Crystal & Space group & Theory & Remark & Result \\
\hline
LaCuTiO$_{4}$ & Cmme, No. 67 & DFT-r2SCAN & - & net magnetic moment per formula unit 0.00 μB \\
rutile vanadium dioxide & P4$_{2}$/mnm, No. 136 & DFT-r2SCAN & - & magnetic moment 1.00 μB/formula unit \\
TbCuAsO & P4/nmm, No. 129 & DFT-HSE06 & 4f moments left out & magnetic moment 0.15 μB per formula unit \\
CsBa$_{2}$As$_{5}$ & Cmc2$_{1}$, No. 36 & r2SCAN+rVV10 & - & total spin moment 0.00 μB/formula unit \\